hybrid DFT (HSE06) run on Nb (P6₃/mmc), substitutional Mo dopant (16-fold site), 1-in-36 replacement finished: density of states within about 0.4 eV of the Fermi level = 0.538 states/eV per atom
r2SCAN+rVV10 run on RbSb2Po4 (P-1), self-trapped hole (remark: no self-trapped carrier was found) finished: trapping energy = 0.00 eV
DFT (PBEsol) run on Au₂PSe₄ (I4̄2m), at the lattice parameters of Cu₂PSe₄ finished: computed band gap = 0.00 eV
hybrid DFT (HSE06) run on MgO₄PtZn (Imma), (0 0 1) surface plane, top layer Zn, then 2 O, from the bulk band edges finished: surface ionization energy = 5.64 eV
DFT (r2SCAN) run on EuAuAl (Pnma) finished: nearest neighbours (Au–Al) = 2.68 Å, nearest neighbours (Eu–Au) = 3.09 Å
r2SCAN+rVV10 run on hexagonal BN(0001)/β-ZrMo₂O₈(201̄) finished: work of separation = 0.234 J/m², shortest distance across = 2.94 Å, interface dipole = -0.173 eV
DFT (r2SCAN) run on As₂H₃LiO₇ (C2/m) finished: gap slope with pressure = 65.6 meV/GPa, computed gap slope with log volume = -2.76 eV, computed least direct gap slope with log volume = -4.05 eV, hydrostatic bulk modulus = 42.1 GPa
DFT (r2SCAN) run on Ga₂InMg₅ (Imm2) finished: absorption of a small sphere in water (400 to 700 nm) = 6.9 μm²/μm³, absorption of a small sphere in water (700 to 1350 nm) = 1.9 μm²/μm³
DFT (r2SCAN) run on Mo₂Nb₅W₅ (C2/m) finished: volume = 16.6 Å³/atom
DFT (PBEsol) run on AgCu₄Li₅ (Cmmm), under uniaxial strain of -0.75% in the [100] direction finished: lowest optical phonon at the zone centre (negative if imaginary) = 59.01 cm⁻¹
DFT (r2SCAN) run on LaCuSi2 (Cmcm) finished: electrons per atom (filled shells, La 5d) = 2.4, band centre from the Fermi level (filled shells, La 5d) = -2.89 eV, electrons per atom (filled shells, La 4f) = 0.2, band centre from the Fermi level (filled shells, La 4f) = -2.07 eV, electrons per atom (filled shells, Cu 3d) = 9.7, band centre from the Fermi level (filled shells, Cu 3d) = -3.81 eV
r2SCAN with HSE06 band edges run on F₆NiSr (R3̄m), Ni vacancy (remark: further charges may be stable) finished: zero phonon line (hole capture at charge -2) = 2.90 eV, relaxation energy (hole capture at charge -2) = 0.69 eV, mean phonon energy (hole capture at charge -2) = 34 meV, lower bound on the Huang Rhys factor (hole capture at charge -2) = 20.3, classical barrier to nonradiative capture (hole capture at charge -2) = 1.76 eV, emission peak if radiative (hole capture at charge -2) = 2.21 eV
r2SCAN+SOC run on MgPdZnZr (F4̄3m), (1 1 0) surface plane, 13.7 Å thick film finished: density of states within about 0.2 eV of the Fermi level = 0.551 states/eV per atom
r2SCAN+rVV10 with HSE06 band edges run on orthorhombic Sr₂SnS₄(100) covered by tetragonal ZrSiS(001) (remark: this method failed a lab check: a barrier's change between two metals on one substrate) finished: electron barrier = 2.33 eV, hole barrier = 1.26 eV
HSE06 + SOC run on O₂₅Ta₉V (I4̄), positive charge carriers (holes) (remark: The holes are so heavy that they may hop rather than move in bands, which the calculation assumes) finished: Seebeck coefficient at 600 K (doping 1e+18 per cm³) = 782 μV/K, Seebeck coefficient at 600 K (doping 1e+19 per cm³) = 584 μV/K, Seebeck coefficient at 600 K (doping 1e+20 per cm³) = 387 μV/K, Seebeck coefficient at 600 K (doping 1e+21 per cm³) = 202 μV/K
DFT (r2SCAN) run on AlCuNi₂ (Fm3̄m) finished: states at the Fermi level per eV per atom of its element (Ni 3d) = 0.64, states at the Fermi level per eV per atom of its element (Cu 3d) = 0.12, states at the Fermi level per eV per atom of its element (Al 3p) = 0.38
PBEsol+SOC run on Eu₂O₂S (P3̄m1) finished: density of states within about 0.2 eV of the Fermi level = 1.836 states/eV per atom, largest spin moment on one atom = 6.029 μB, largest orbital moment on one atom, in size = 0.960 μB
DFT (PBEsol) run on Bi₂IInS₄ (C2/m), -3% biaxial strain parallel to (001) finished: volume = 25.7 Å³/atom
r2SCAN+rVV10 with HSE06 band edges run on tetragonal PbTiO₃(100) covered by cubic Li₂Se(110) finished: valence offset (film less substrate) = 1.32 eV, conduction offset (film less substrate) = 2.14 eV
r2SCAN with HSE06 band edges run on BaAgSeF (P4/nmm), F on Se's site, in the growth that favours it most (remark: further charges may be stable) finished: formation energy with Fermi level in mid gap = 1.97 eV
DFT (r2SCAN) run on Co2V2Se3S3 (Pm) finished: energy of formation = -0.69 eV/atom
r2SCAN+rVV10 run on PbS₂ (Pnnm) finished: electron mass (along c) = 0.49 m_e, electron mass (along b) = 0.68 m_e, electron mass (along a) = 0.69 m_e
DFT (r2SCAN) run on AgAlLi₄ (Immm) finished: field gradient Vzz (Li) = 0.08 ×10²¹ V/m², field gradient's asymmetry (Li) = 0.33, quadrupole coupling size (Li) = 0.076 MHz, highest NQR line (Li) = 0.039 MHz, field gradient Vzz (Ag) = -7.71 ×10²¹ V/m², field gradient's asymmetry (Ag) = 0.05
r2SCAN+U+rVV10 run on MnIn5I7 (Cm) finished: magnetisation = 0.11 T
DFT (r2SCAN) run on Mg₂Mn₃O₈ (C2/m) finished: net moment = 0.00 μB/atom
hybrid DFT (HSE06) run on HfPTe (Immm) finished: computed band gap = 0.00 eV
HSE06+BSE run on Ca₂Cl₆LiNa (R3) finished: binding energy of the lowest direct exciton = 0.984 eV, energy of the lowest bright exciton = 6.102 eV, refractive index at 589 nm with excitons = 1.795
DFT (r2SCAN) run on RhSe₂Ti₆ (P6̄2m) finished: volume = 16.1 Å³/atom
DFT (r2SCAN) run on BiEu₂S₄ (Pnma), (1 0 1) surface plane, top layer Bi, then S and Eu finished: moment within spheres of topmost atoms (Eu) = 6.64 μB
r2SCAN + SOC run on Ag₂BaSe₄Si (I4̄2m) (remark: The undoped crystal's own electrons and holes change the coefficient by 10 μV/K or more up to 10¹⁸ per cm³ at 900 K, and the second set's often at heavier doping and lower temperature too. Those values hang on the gap, and on giving electrons and holes the same relaxation time. r2SCAN usually makes a gap too narrow. HSE06 gives these bands a gap of 1.21 eV) finished: undoped Seebeck coefficient (a, 600 K) = -259 μV/K, undoped Seebeck coefficient (a, 900 K) = -189 μV/K, undoped Seebeck coefficient (c, 600 K) = -269 μV/K, undoped Seebeck coefficient (c, 900 K) = -187 μV/K
r2SCAN+rVV10 run on GeScSe₅Sr₂ (Cmc2₁) finished: elastic constant (C11) = 110 GPa, elastic constant (C12) = 28.3 GPa, elastic constant (C13) = 30.9 GPa, elastic constant (C22) = 64.4 GPa, elastic constant (C23) = 29.9 GPa, elastic constant (C33) = 60.0 GPa
DFT (r2SCAN) run on LaNiO₄ (P1̄) finished: lowest optical phonon at the zone centre (negative if imaginary) = 82.67 cm⁻¹